Calculated properties

r2SCAN meta-GGA predicts that CuAu-ordered InGaP2 in P-4m2 has a vibrational entropy at 50 K of 12.8 J/(mol K), a vibrational entropy at 100 K of 37.2 J/(mol K), a vibrational entropy at 200 K of 81.6 J/(mol K), a vibrational entropy at 298 K of 115.2 J/(mol K), a vibrational entropy at 600 K of 180.4 J/(mol K) and a vibrational entropy at 1000 K of 230.4 J/(mol K).

r2SCAN meta-GGA gives Ba2Pt2Sn in Immm a formation energy relative to the convex hull of 83 meV per atom, an energy of cohesion of 4.59 eV atom⁻¹, a DOS at E_F of 0.52 per eV per atom, a bare Sommerfeld coefficient of 6.15 mJ/(mol K²), a theoretical density of 9.43 g/cm³ and an energy of formation including the spin-orbit interaction of -0.815 eV atom⁻¹.

r2SCAN meta-GGA gives FePt6Al in P4/mmm a formation energy relative to the convex hull of 8 meV per atom, an energy of cohesion of 5.80 eV atom⁻¹, a DOS at E_F of 0.67 per eV per atom, a bare Sommerfeld coefficient of 12.64 mJ/(mol K²), a theoretical density of 17.71 g/cm³ and an energy of formation including the spin-orbit interaction of -0.485 eV atom⁻¹.

PBEsol+DMFT predicts that MoPt2 in Immm has a Sommerfeld coefficient of 4.701 mJ/(mol K²).

PBEsol+DMFT gives HfTi2C2 in Immm a Sommerfeld coefficient of 6.680 mJ/(mol K²).

r2SCAN meta-GGA predicts that Nd3TaO7 in C2221 has a heat capacity at constant volume (50 K) of 44 J/(mol K), a heat capacity at constant volume (100 K) of 103 J/(mol K), a heat capacity at constant volume (200 K) of 183 J/(mol K), a heat capacity at constant volume (298 K) of 221 J/(mol K), a heat capacity at constant volume (600 K) of 258 J/(mol K) and a heat capacity at constant volume (1000 K) of 268 J/(mol K).

r2SCAN meta-GGA predicts that double perovskite Ba2MgWO6 in Fm-3m has a heat capacity at constant volume (50 K) of 37 J/(mol K), a heat capacity at constant volume (100 K) of 92 J/(mol K), a heat capacity at constant volume (200 K) of 163 J/(mol K), a heat capacity at constant volume (298 K) of 199 J/(mol K), a heat capacity at constant volume (600 K) of 234 J/(mol K) and a heat capacity at constant volume (1000 K) of 244 J/(mol K).

r2SCAN meta-GGA predicts that Mn2Pd6Au in Fmmm has a formation energy relative to the convex hull of 14 meV per atom, an energy of cohesion of 4.17 eV atom⁻¹, a DOS at E_F of 0.51 per eV per atom, a bare Sommerfeld coefficient of 10.80 mJ/(mol K²), a theoretical density of 11.52 g/cm³ and an energy of formation including the spin-orbit interaction of -0.338 eV atom⁻¹.